compound	space group	theory	log-log slope of magnetic moment versus volume	inverse volume compressibility [GPa]
Ti4TaMo	C2/m	DFT (r2SCAN)	19.3	141
BiMgFe2O6	R3	r2SCAN+U	0.16	158